With r2SCAN, we obtain for NaLi2HfF8 (I-4) a calculated band gap of the insulating spin channel of 8.35 eV.

Calculations on RuZnSr2O6 (#14) with r2SCAN yield a calculated band gap of the insulating spin channel of 1.27 eV.